Calculated properties

With r2SCAN, we obtain for the Sn/CdZnTe2 (001) metal-semiconductor junction an interface energy of 0.40 J/m².

Calculations on Cu (111) bonded to Pb-terminated PbTiO3 (100) with r2SCAN+rVV10 (remark: this method failed a lab check: a work of adhesion's change between two substrates) yield a work of separation of 0.82 J/m², a work of adhesion (at most twice the metal's surface energy) of 0.82 J/m² and a contact angle of 124 degrees.

With r2SCAN+rVV10, we obtain for SrSb2Te4 (Cmcm) a states at Fermi level with spin-orbit coupling of 0.003 per eV per atom.

Calculations on La2PdAu3Ge4 (P4mm) with r2SCAN yield an interband ε2 (0.5 eV) of 55, an interband ε2 (0.75 eV) of 32, an interband ε2 (1 eV) of 28, an interband ε2 (1.25 eV) of 18, an interband ε2 (1.5 eV) of 17 and an interband ε2 (2 eV) of 19.

With r2SCAN, we obtain for Cu2CdSiTe2Se2 (C2, monoclinic) a density of 5.63 g/cm³ and a cohesive energy of 3.23 eV/atom.

Calculations on electrons in WC-type NbN (P-6m2) with HSE06 with spin–orbit coupling yield a highest power factor over relaxation time (300 K) of 1.7 ×10¹⁰ W/(m K² s), a highest power factor over relaxation time (600 K) of 6.4 ×10¹⁰ W/(m K² s) and a highest power factor over relaxation time (900 K) of 12 ×10¹⁰ W/(m K² s).

Calculations on Fe2H2Br7 (P1, triclinic) with r2SCAN+U+rVV10 yield an electron mass (at 5° from c) of 14 m_e and an electron mass (at 15° from the normal to the bc plane) of 44 m_e.

With r2SCAN, we obtain for the vanadium tungsten silicide V2WSi6 (C222, orthorhombic) a lattice constant a of 4.577 Å, a lattice constant b of 7.901 Å, a lattice constant c of 6.375 Å, a density of 6.544 g/cm³ and a mean distance to the nearest neighbour of 2.477 Å.

Calculations on ordered TlIn0.5Ga0.5Cl3 (R-3, rhombohedral) with r2SCAN+rVV10 yield a hole mass (in the ab plane) of 1.2 m_e and a hole mass (along c) of 1.8 m_e.

Calculations on cubic GeTe (110)/orthorhombic LaScO3 (001) with r2SCAN+rVV10 yield a work of separation of 1.02 J/m², a shortest distance across of 1.91 Å and an interface dipole of 1.77 eV.

Calculations on Zn4FeSe5 (Cm) with r2SCAN yield a net magnetic moment of 0.00 μB/atom.

Calculations on the strontium gold silicide Sr2Au6Si (Fm-3m, cubic) with r2SCAN yield a formation energy of -0.55 eV/atom.

Calculations on the thallium cadmium indium chloride TlCd2InCl8 (C2/m, monoclinic) with r2SCAN+rVV10 yield a mean Bader basin volume (Tl) of 33.4 Å³, a mean Bader basin volume (Cd) of 18.3 Å³, a mean Bader basin volume (In) of 13.6 Å³ and a mean Bader basin volume (Cl) of 30.3 Å³.

Calculations on HgAu7TcSb7F48 (P-1, triclinic) with HSE06 yield a calculated least direct gap of 1.89 eV.

Calculations on the lithium barium silver phosphide LiBa2AgP2 (P-6m2, hexagonal) with PBEsol yield a lowest optical phonon at the zone centre (negative if imaginary) of 67.31 cm⁻¹.

Calculations on a neutral H monovacancy (V_H) in a sheet of LuHCl (24-atom supercell, referenced to the pure elements) with optB88-vdW (remark: doubtful: it includes the strain energy of another functional's geometry) yield a formation energy of 0.84 eV.

Calculations on Zn(BF4)2 (zinc tetrafluoroborate) (C2/c, monoclinic) with r2SCAN+rVV10 yield a rms displacement at 298 K (Zn, a) of 0.167 Å, a rms displacement at 298 K (Zn, b) of 0.171 Å, a rms displacement at 298 K (Zn, c) of 0.116 Å, a rms displacement at 298 K (B, a) of 0.142 Å, a rms displacement at 298 K (B, b) of 0.169 Å and a rms displacement at 298 K (B, c) of 0.128 Å.

Calculations on Sr2MgTeO6 (I4/m) with PBE0 yield a volume of 12.4 Å³/atom.

Calculations on NbW2Ir3 intermetallic (P4/mmm, tetragonal) with r2SCAN yield a resistivity times mean free path along worst axis of 13.7 ×10⁻¹⁶ Ω m².

With r2SCAN+rVV10, we obtain for As16Te3 (R-3m, rhombohedral) a bulk modulus of 42 GPa.

With r2SCAN+rVV10, we obtain for the cesium chromium sulfide Cs2CrS3 (Cmce, orthorhombic) a mean spins with what they induce (Cr) of 2 μB.

With r2SCAN, we obtain for LiNbO3-type zinc metatitanate (remark: signs depend on the cell's orientation) a piezoelectric strain coefficient (d15) of 30.7 pC/N, a piezoelectric strain coefficient (d22) of 11.6 pC/N, a piezoelectric strain coefficient (d31) of -1.1 pC/N and a piezoelectric strain coefficient (d33) of 11.0 pC/N.

Calculations on the scandium titanium sulfide ScTiS (P4/nmm, tetragonal) with r2SCAN yield a states at the Fermi level per eV per atom of its element (Sc 3d) of 0.23, a states at the Fermi level per eV per atom of its element (Ti 3d) of 0.36 and a states at the Fermi level per eV per atom of its element (S 3p) of 0.024.

With LDA, we obtain for Cs2TaClBr5 (I4mm, tetragonal) a density of states within about 0.4 eV of the Fermi level of 0.766 states/eV per atom.